## Sc6As3TeS2 (space group C2/m)
r2SCAN results
compression modulus: 88 GPa

## Nb3SeI4Cl3 (space group P3m1, trigonal)
r2SCAN+rVV10 results
distance to the convex hull: 0.0 meV per atom
atomization energy per atom: 4.10 eV/atom
volumetric mass density: 5.21 g/cm3
formation energy per atom including spin-orbit coupling: -1.110 eV/atom

## AgAl3As2Se2 (space group P-4m2)
r2SCAN results
mean LO phonon frequency ωLO: 38 meV

## Sr4Cu4SOSe2F4 (space group I4mm, tetragonal)
SCAN+rVV10 results
conduction-band effective mass: 0.34 m0

## SbAsTe3 (space group C2/m, monoclinic)
HSE06 results
calculated Eg^dir: 1.03 eV

## TiAlCu3 (space group R3m, rhombohedral), R3m order with 57% unlike pairs
EAM (force field) results
average volume per atom: 14.2 Å3/atom

## Y2MnNi3Ge4 (space group C222)
PET-OMat-S (machine-learned potential) results
transverse sound velocity vt of the polycrystalline aggregate: 2.715 km/s
θD from elastic constants: 355.6 K

## Hf2ON2 (space group P1, triclinic)
r2SCAN results
me* (DOS): 0.72 m0
conduction-band effective DOS at 300 K: 1.5e+19 cm⁻³
E_CB2 − E_CB1: 0.55 eV
effective hole mass: 1.7 m0
hole density-of-states effective mass: 3.2 m0
effective density of states in the valence band at 300 K: 1.4e+20 cm⁻³

## C10H12Br4CuN2 (space group C2/c, monoclinic)
HSE06 results
calculated Eg^dir: 2.24 eV

## Mg2HgZnSe4 (space group I-42m, tetragonal)
LDA results
heat of formation: -0.82 eV/atom

## Cs2Au2Se3 (space group C2/c)
r2SCAN+rVV10 results
cesium electric field gradient (Vzz): 3.18 ×10²¹ V/m²
EFG asymmetry parameter η at the Cs site: 0.42
size of the Cs NMR quadrupolar coupling CQ: 0.263 MHz
highest ν_NQR(Cs): 0.055 MHz

## Cu3Pd2Au4Te12 (space group P-31m, trigonal)
vdW-DF-cx results
volumetric mass density: 9.25 g/cm3
ΔE vs. competing phases: 69 meV per atom
density of states at the Fermi energy: 0.48 per eV per atom

## AlVO3 (space group P21/m)
HSE06 results
maximum magnitude of the atomic-sphere moment μ(V): 1.56 μB

## RuIrZn6 (space group Pmm2, orthorhombic)
r2SCAN results
ruthenium electric field gradient (Vzz): -2.15 ×10²¹ V/m²
size of the Ru NMR quadrupolar coupling CQ: 23.9 MHz
highest ν_NQR(Ru): 6.67 MHz

## NaCe(CO3)2 (space group Pmc21)
HSE06 results
maximum magnitude of the atomic-sphere moment μ(Ce): 0.96 μB

## YSc3O6 (space group Ia-3, cubic), antisite Y on the Sc sublattice, in the growth that favours it most
r2SCAN with HSE06 band edges results
E_f(q = 0, EF = E_VBM): 0.12 eV